{"compound": "PaCeN₂Te", "space_group": "I4mm", "method": "r²SCAN", "stiffness matrix element C11 [GPa]": 206, "stiffness matrix element C12 [GPa]": 48.2, "stiffness matrix element C13 [GPa]": 39.9, "stiffness matrix element C33 [GPa]": 110, "stiffness matrix element C44 [GPa]": 12.0, "stiffness matrix element C66 [GPa]": 75.7}